Simulation summary

TlPbBiCl6 [P-31c] was studied in r²SCAN+rVV10, where its 6s-projected electron count per Tl site in the occupied bands equals 2.0, its centre of gravity of the occupied Tl 6s states with respect to the top of the valence band equals -3.11 eV, its 6p-projected electron count per Tl site in the occupied bands equals 0.7, its 6s-projected electron count per Pb site in the occupied bands equals 2.0, its centre of gravity of the occupied Pb 6s states with respect to the top of the valence band equals -6.21 eV and its 6p-projected electron count per Pb site in the occupied bands equals 1.2. SnGe11Si4 [No. 1] was studied in DFT-PBEsol, where its N(E) within ~0.4 eV of E_F equals 0.077 states/eV per atom. Ba2Pd6AlAs [No. 166] was studied in DFT-r2SCAN, where its real dielectric function ε_1(633 nm) equals 3.4 and its imaginary part of the dielectric constant at a wavelength of 633 nm equals 17. Within r²SCAN+U, Co7O2(AsO6)(AsO4) [Imma] (at 600 K) is found to have a lattice thermal conductivity (k_L) of 4.2 W m-1 K-1, a lattice thermal conductivity without isotope scattering of 4.2 W m-1 K-1, a κ_lat (grain size 100 nm) of 3.2 W m-1 K-1, a lattice contribution to the thermal diffusivity of 1.2 mm²/s, a constant-volume volumetric heat capacity ρc_v of 3.58 MJ/(m³ K) and a specific-heat-weighted anharmonic phonon linewidth in percent of frequency of 4.3.